Computed values

hexagonal Cu₆GeMoS₈ [P6₃mc, no. 186]
functional: r2SCAN
mean Cu on-site force constant: 81 N/m
mean Ge on-site force constant: 225 N/m
mean Mo on-site force constant: 443 N/m
mean S on-site force constant: 163 N/m